DFT results

With PET-MAD-S 1.6+D3(BJ) (machine-learned potential), we obtain for AgYF₄ [P4/mmm, no. 123] a unit cell volume (6 atoms) of 83.87 Å³.

With DFT (PBEsol), we obtain for wurtzite BeO [P63mc] a unit cell volume of 27.48 Å³ and a number of atoms in the cell of 4.

Calculations on La₂Fe₃C₆ [Cmmm, no. 65] with DFT (PBE) yield a unit cell volume of 238.0 Å³ and a number of formula units Z of 2.

Calculations on ZrV₂WC₂ [Pmma, no. 51] with r2SCAN meta-GGA yield a unit cell volume (12 atoms) of 147.9 Å³.

Calculations on Na₂ZnSn₂S₆ [Fdd2, no. 43] with DFT (PBE) yield a unit cell volume of 2346 Å³ and a number of formula units Z of 8.

With r2SCAN meta-GGA, we obtain for IrPTe [P213] a unit cell volume (12 atoms) of 223.0 Å³.

Calculations on CuSnO₂ [Imma, no. 74] with DFT (PBE) (remark: not the ground state) yield a unit cell volume (Z = 4) of 304.6 Å³.

With r2SCAN meta-GGA, we obtain for ZrMn₂ [Fd3̄m, no. 227] a unit cell volume (24 atoms) of 358.0 Å³ and a volume per atom of 14.92 Å³.